Computed values

| Formula | Space group | Method | Result |
|---|---|---|---|
| In2TaTi | P4/mmm, No. 123 | HISS | conventional cell volume (4 atoms) 75.69 Å³ |
| PdSbSe | P213, No. 198 | PBEsol | cell volume V 251.6 Å³; number of formula units Z 4; volume per atom 20.96 Å³ |